Simulation summary

When TiGaAl4 in Cmc21 is calculated with r2SCAN, the colour CIELAB (L*) is 84, the colour CIELAB (a*) is 0.00, the colour CIELAB (b*) is -1 and the colour CIELAB (C*) is 1. We ran LDA on Al4P3As in Amm2 (-3% biaxial strain in the (010) plane) and found that its calculated smallest direct gap is 0.844 eV. When the point defect Ni_{Sb} in α-NaSbS₂ is calculated with r²SCAN with HSE06 band edges, the unpaired electrons (charge 0) is 1, the unpaired electrons (charge -1) is 2 and the unpaired electrons (charge -3) is 0.00. When Sc8P3Te4S in R-3m is calculated with r2SCAN, the field gradient Vzz (P) is -0.16 ×10²¹ V/m², the field gradient's asymmetry (P) is 0.51, the field gradient Vzz (S) is -0.69 ×10²¹ V/m², the field gradient's asymmetry (S) is 0.00, the quadrupole coupling size (S) is 1.16 MHz and the highest NQR line (S) is 0.578 MHz. When the neutral point defect V_{Te} (site 1 of 2) in rhombohedral La₈SnSb₃Te₄ in #166 (32 atoms/cell) is calculated with MS1, the density of states within about 0.4 eV of the Fermi level is 0.478 states/eV per atom. When monoclinic Tl₂U₂HfTe₆ in #12 is calculated with r²SCAN+rVV10, the electrons per atom (filled shells, Tl 6s) is 1.9, the band centre from the Fermi level (filled shells, Tl 6s) is -5.69 eV, the electrons per atom (filled shells, Tl 6p) is 1.1, the electrons per atom (filled shells, U 6d) is 2.2, the electrons per atom (filled shells, U 5f) is 3.1 and the band centre from the Fermi level (filled shells, U 5f) is -0.63 eV. When HfRuC in P-62m is calculated with r2SCAN, the nearest neighbours (Ru–C) is 2.22 Å and the nearest neighbours (Hf–C) is 2.50 Å. We ran r2SCAN on rhombohedral Ru₂Pt₃ in #166 ((0001)-plane biaxial strain: +2.4%) and found that its strain normal to the (0001) plane is -1.810 %. We ran HSE06 on monoclinic CuSO₃ in #12 and found that its calculated least direct gap is 2.81 eV. We ran r²SCAN with HSE06 band edges on the point defect La_{Sr} in monoclinic Sr₅Ti₂N₆ in #15 (8f (0.16, 0.38, 0.72), growth conditions giving the lowest defect formation energy) (remark: further charges may be stable) and found that its formation energy with Fermi level at valence band top (charge +1) is -1.48 eV and its formation energy with Fermi level at valence band top (charge 0) is 0.75 eV. When Sn2AsI in R-3m is calculated with PET-OMAD-S (machine-learned potential), the elastic constant C44 is 21.88 GPa, the Poisson's ratio (Hill average) is 0.336, the longitudinal speed of sound in a polycrystal is 2.936 km/s, the transverse speed of sound in a polycrystal is 1.460 km/s and the elastic Debye temperature is 157.9 K. When tetragonal FePd₂Ag in #123 is calculated with r2SCAN, the mean Bader basin volume (Fe) is 10.4 Å³, the mean Bader basin volume (Pd) is 16.8 Å³ and the mean Bader basin volume (Ag) is 16.2 Å³.